At the hybrid DFT (HSE06) level, scheelite-type LuVO4 in I41/a shows a unit cell volume of 273.0 Å³ and a number of atoms in the cell of 24.

According to r2SCAN+rVV10, Cu2 Mg1 Se6 in #58 has a volume of the unit cell (18 atoms) of 368.6 Å³.

At the r2SCAN+U+rVV10 level, Cu1 O4 Tc1 in #33 shows a cell volume (24 atoms) of 361.0 Å³.

According to DFT-PBEsol, Bi3 Sc1 Se6 in #11 has a unit cell volume (20 atoms) of 535.2 Å³.

At the r2SCAN+U level, VO2 in I4/m shows a volume of the conventional unit cell of 288.7 Å³, a number of formula units Z of 8 and a volume per atom of 12.03 Å³.

According to DFT-PBE, ScInN2 in Fd-3m has a volume of the conventional unit cell of 784.5 Å³, a number of formula units Z of 16 and a volume per atom of 12.26 Å³.

According to r2SCAN+rVV10, Ge2 Sn1 in #58 has a unit cell volume of 138.2 Å³ and a number of formula units Z of 2.

According to PET-MAD-S 1.6 (machine-learned potential), ordered In0.5Ga0.5P in #8 has a unit-cell volume of 548.7 Å³ and a number of atoms in the cell of 24.

At the DFT (LDA) level, C4 Ta3 W1 in #15 shows a volume of the unit cell (Z = 4) of 341.0 Å³.

According to DFT (r2SCAN), N6 Sc1 Ti4 in #63 has a unit-cell volume of 443.1 Å³ and a number of formula units Z of 4.

According to DFT (r2SCAN), Al1 Ba1 Na1 O6 W1 in #186 has a cell volume (20 atoms) of 254.0 Å³ and a volume per atom of 12.70 Å³.

According to DFT-PBEsol, Ba4 Bi5 Sn2 in #10 has a volume of the unit cell (11 atoms) of 401.7 Å³.

At the r2SCAN+U+rVV10 level, Na2CeMnCl8 in P2/m shows a unit-cell volume (12 atoms) of 309.7 Å³ and a volume per atom of 25.81 Å³.

At the PET-MAD-S 1.6 (machine-learned potential) level, In3 P2 Sb1 in #21 shows a unit cell volume (24 atoms) of 684.6 Å³.

At the DFT (r2SCAN) level, Ba4 Cu1 Si20 Zn2 in #40 shows a unit cell volume of 2246 Å³ and a number of atoms in the cell of 108.

At the DFT (r2SCAN) level, Mn2FeB4 in Immm shows a cell volume (14 atoms) of 114.9 Å³.